crystal	symmetry	method	remark	result
bismuth zinc titanate (Bi2ZnTiO6)	R3	HSE06	-	net moment 0.00 μB per formula unit
Sr2ZnIrO6	I4/m	r²SCAN+rVV10	-	magnetic moment per formula unit 0.00 μB
Ti6PdGaN2	Amm2	r²SCAN	-	net magnetic moment 0.00 μB per formula unit
Th2Ir3Si5	Ibam	PBE	-	total spin moment 0.00 μB per formula unit
Rb2CdCr2O8·2H2O	P-1	r²SCAN+rVV10	-	total spin moment per formula unit 0.00 μB
ZnIn2GeN4	I-42m	r²SCAN	-	net moment 0.00 μB/formula unit
KSr3AlTiRu2O12	Fd-3m	r²SCAN	-	total spin moment 0.00 μB/formula unit
Mn6Zn2BN	P4/mmm	r²SCAN	another spin order may be lower	total spin moment per formula unit 18.88 μB
Cr6Co3NiSi2C2	Ima2	r²SCAN	-	magnetic moment 0.00 μB/formula unit
Ti3MoC3	Cmcm	r²SCAN+rVV10	-	total magnetic moment per formula unit 0.00 μB
Zr2Mn6B	Fm-3m	r²SCAN	another spin order may be lower	net magnetic moment per formula unit 15.00 μB
Ga2GeO5	Pnnm	HSE06	-	total spin moment 0.00 μB/formula unit
HgC3N2H6Cl2	Fddd	r²SCAN+rVV10	-	magnetic moment 0.00 μB per formula unit
NdCuAl3	I4mm	HSE06	other calculations of this phase find no net moment	total magnetic moment 3.11 μB/formula unit
RuFe2Ni3	P4/mmm	PBE	another spin order may be lower	magnetic moment 7.14 μB/formula unit
HgMoCl5	P-1	r²SCAN+U+rVV10	-	net magnetic moment 0.00 μB/formula unit